Calculated properties

## ordered MgPt$_{2}$Al$_{1.5}$Ga$_{0.5}$ (Pmm2, No. 25)
r²SCAN results
unit cell volume (10 atoms): 166.1 Å³

## β-Ge3N4 (P63/m)
PBEsol results
unit cell volume (Z = 2): 173.0 Å³
volume per atom: 12.36 Å³

## CaAu2BiSb (P21/m)
r²SCAN+rVV10 results
unit cell volume (10 atoms): 257.5 Å³

## TiVC$_{2}$ (P4/mmm, No. 123)
PET-OMAD-S (machine-learned potential) results
unit cell volume (4 atoms): 37.06 Å³

## ordered Sc$_{2}$Se$_{0.5}$S$_{0.5}$Te$_{2}$ (Pm, No. 6)
HSE06+D3 results
unit cell volume (10 atoms): 282.6 Å³

## ordered In$_{0.5}$Ga$_{0.25}$Al$_{0.25}$N (P3m1, No. 156)
GFN1-xTB (tight binding) results
unit cell volume (8 atoms): 119.9 Å³
volume per atom: 14.99 Å³

## kesterite-type CZSiS
HSE06 results
unit cell volume: 293.3 Å³
number of formula units Z: 2

## Ga$_{3}$Si$_{4}$S$_{3}$ (P$\bar{3}$m1, No. 164)
r²SCAN+rVV10 results
unit cell volume (20 atoms): 424.2 Å³

## Cs3RbF4 (Pm-3m)
PBE results
unit cell volume: 225.0 Å³
number of formula units Z: 1
volume per atom: 28.13 Å³

## Pd5GeTe2 (I4/mmm)
r²SCAN+rVV10 results
unit cell volume (Z = 2): 304.0 Å³

## TiNbMo$_{2}$O$_{6}$ (R3, No. 146)
PBEsol results
remark: doubtful
unit cell volume (hexagonal axes): 319.1 Å³
number of formula units Z: 3

## K$_{2}$LaNpO$_{6}$ (Fm$\bar{3}$m, No. 225)
r²SCAN results
unit cell volume: 678.0 Å³
number of formula units Z: 4

## CsHgBr$_{3}$ (P6$_{3}$/mmc, No. 194)
PET-MAD-S 1.6 (machine-learned potential) results
unit cell volume: 360.9 Å³
number of atoms in the cell: 10

## Sc$_{2}$PtCu$_{2}$ (I4/mmm, No. 139)
PBEsol results
unit cell volume: 156.7 Å³
number of atoms in the cell: 10

## Y$_{2}$LiSb$_{4}$ (P$\bar{4}$m2, No. 115)
HSE06 results
unit cell volume (Z = 1): 177.3 Å³

## Sc2InN3 (Pmmm)
HSE06 results
unit cell volume (12 atoms): 140.7 Å³
volume per atom: 11.72 Å³